Simulation summary

Task: estimate the r2SCAN+U result for FeTiO3 [Cc, #9].
Answer: lowest optical phonon frequency 170 cm-1